DFT results

Calculations on Cu2NiSiS4 (I-42m, no. 121) with r2SCAN meta-GGA (remark: not the ground state) yield a cell volume V (Z = 2) of 276.5 Å³ and a volume per atom of 17.28 Å³.